compound  space group  case  functional  binding energy E_b of one inserted He atom [eV]  ΔV_rel(He_i) [Å^3]  change in total magnetization of the cell upon insertion of one He atom [Bohr magnetons]
ZrPd6Zn  P4/mmm  He interstitial defect  r²SCAN  -3.25  10.9  0.00